Calculated properties

compound & symmetry & case & measured & functional & net magnetization [μ_B/atom] \\
\hline
C12H8Cl2FeO4S8 & P-1 & - & - & r2SCAN+rVV10 & 0.00 \\
VNp2Ba3O9 & Cc & - & - & r2SCAN+U & 0.07 \\
AgZn2As2O8 & P-1 & - & - & r²SCAN & 0.00 \\
Ca5Sr2Ba & Pbam & - & - & r²SCAN & 0.01 \\
IrFe4 & I4/m & +3% uniaxial strain along [110], other dimensions held & - & GGA-PBEsol & 2.11 \\
CuNaKP2O7 & P2_1/c & - & - & r²SCAN & 0.00 \\
PdNi2Cr & P4/mmm & - & - & LDA+SOC & 0.55 \\
Mo3Co & Immm & +0.5% uniaxial strain along [001] & - & HSE & 0.60 \\
Hg2GeO4 & Pnma & - & - & HSE & 0.00 \\
L21 AlFeCo2 & - & +0.75% uniaxial strain along [111] & unstrained AlFeCo2 (L2_1, Fm-3m): saturation moment per atom = 1.23 μB & GGA-PBEsol & 1.23 \\
Ni4Rh5 & I4/mmm & - & - & GGA-PBEsol & 0.37 \\
SnICl & Pnma & - & - & rev-vdW-DF2 & 0.00 \\